Computed values

compound & space group & theory & result \\
\hline
NaTlAs2O6 & C2/c & r²SCAN & mean Na Bader volume 9.8 Å³; mean Tl Bader volume 25.8 Å³; mean As Bader volume 8.6 Å³; mean O Bader volume 17.6 Å³ \\
epsilon-Au$_3$In & - & r²SCAN & mean Au Bader volume 19.4 Å³; mean In Bader volume 15.3 Å³ \\